Simulation summary

formula, space group, functional, Sr 4d projected DOS at the Fermi level (states/eV per Sr atom), La 5d projected DOS at the Fermi level (states/eV per La atom), La 4f projected DOS at the Fermi level (states/eV per La atom), Fe 3d projected DOS at the Fermi level (states/eV per Fe atom), O 2p projected DOS at the Fermi level (states/eV per O atom)
tetragonal Sr₂LaFe₂O₇, #139, r2SCAN+U, 0.004, 0.001, 0.002, 0.11, 0.093